Simulation summary

DFT (r2SCAN) gives orthorhombic lanthanum ytterbium oxide (No. 62) an enthalpy of formation of -3.58 eV atom⁻¹.